{"formula": "ZrPtSi2", "sg": "No. 31", "xc": "PET-OMat-S (machine-learned potential)", "unit cell volume [Å³]": 127.2, "number of atoms in the cell": 8}